Simulation summary

crystal; symmetry; system; functional; remark; surface formation energy [J/m^2]
(001) V4AgS8 surface; I-4m2; 4.8 Å film; DFT-HSE06; doubtful: it includes the strain energy of another functional's geometry; -0.18